Task: estimate the r²SCAN result for NbV₆W₅ (space group Immm).
Answer: distance to the convex hull 38 meV/atom, cohesive energy of the solid 6.24 eV/atom, N(E_F) 1.00 per eV per atom, band-structure Sommerfeld coefficient γ_band 28.3 mJ/(mol K²), theoretical density 12.49 g/cm3 and formation energy E_f calculated with spin–orbit coupling (SOC) -0.041 eV/atom